formula & space group & system & functional & mean lattice thermal conductivity in HSE06 at 300 K [W/(m K)] & lattice thermal conductivity in its worst direction at 300 K by the Boltzmann equation in HSE06 [W/(m K)] & ratio of the best direction's lattice thermal conductivity to the worst's at 300 K by the Boltzmann equation in HSE06 & mean width of the phonons, as a share of their frequency, in HSE06 at 300 K [%] & share of the lattice thermal conductivity that is tunnelling between modes at 300 K by the Boltzmann equation in HSE06 [%] \\
\hline
Fe$_{3}$Ru$_{3}$Al$_{4}$Si$_{6}$ & P$\bar{4}$n2 & temperature: 300 & Boltzmann equation in the hybrid HSE06 & 8.37 & 7.64 & 1.14 & 0.9 & 6.53 \\